Simulation summary

## Nb$_2$WMoSe$_8$ [P3m1, no. 156], Cr atom occupying a Nb lattice site (site 1 of 2), 1 in 8
r2SCAN+rVV10 results
remark: doubtful: two programs disagree under rVV10
net spin moment of the cell: 6.237 μB

## Na2NiO2 [Immm], Al substituting for Ni, under -0.5% of biaxial strain in the (100) plane (on the ordered crystal's own axes), 25% Al
DFT-PBEsol results
net spin moment of the cell: 1 μB
largest spin moment on one atom: 0.611 μB